1. LiNbO3-type zinc metatitanate (space group R3c), +3% biaxial strain in the (0001) plane, other dimensions held: GGA-PBEsol energy relative to the unstrained cell 26.20 meV/atom, mean in-plane stress, positive in tension 12.76 GPa
2. hafnium molybdate (space group P-3m1), -3.6% biaxial strain in the (0001) plane, other dimensions held: r2SCAN+D3(BJ) energy relative to the unstrained cell 25.90 meV/atom, mean in-plane stress, positive in tension -7.806 GPa
3. MoPt2 (space group Immm), -3% uniaxial strain along [010], other dimensions held: MEAM (force field) energy relative to the unstrained cell 15.30 meV/atom, uniaxial stress, positive in tension -11.44 GPa